Simulation summary

LaIrIn (P-62m, no. 189) | r2SCAN | density of states at the Fermi level 0.85 per eV per atom
ReNClF5 (P2_1/m, no. 11) | r2SCAN+rVV10 | bandgap pressure coefficient α_P -93.7 meV/GPa | calculated slope of E_g versus the natural logarithm of volume 1.26 eV | calculated direct-gap volume deformation potential a_V 1.21 eV | incompressibility K 13.5 GPa
Nd2Te3 (Pnma, no. 62), at a temperature of 600 K | r2SCAN+rVV10 | phonon frequency below which 50% of the heat is carried for a grain size of 100 nm 47 cm⁻¹ | phonon frequency below which 90% of the heat is carried for a grain size of 100 nm 110 cm⁻¹
PbV2O6 (Pnma, no. 62) | r2SCAN | effective hole mass along the crystallographic c axis 1.1 m0 | hole mass along the a-axis 2.2 m0 | m*_h,b 12 m0